First-principles data

| Crystal | Space group | Method | Na-site bond length averaged over the 4 nearest neighbours [Å] |
|---|---|---|---|
| Na2In2Se3Te | C2 | r²SCAN | 2.948 |